compound & symmetry & theory & bandgap difference (lowest direct − fundamental, DD-r2SCANH) [eV] \\
\hline
Ruddlesden-Popper Sr₂TiO₄ & I4/mmm & DD-r²SCANH with spin-orbit coupling & 0.15 \\
BaCa2O3 & P-3m1 & DD-r²SCANH with spin-orbit coupling & 0.21 \\
Ba₃Pb₂(BO₃)₃Br & C222₁ & DD-r²SCANH with spin-orbit coupling & 0.07 \\